a model fitted to full electron-phonon transport (PBEsol, on bands fitted to HSE06's) run on BaCdPF (P4/nmm) finished: n-type PF_max (averaged over directions, model fitted to full electron-phonon matrix elements) = 2.5 μW/(cm K²)